Simulation summary

We ran r²SCAN on Ca₂CuGa₃ in Cm, #8 and found that its average interband ε₂ between 800 and 2500 nm is 25.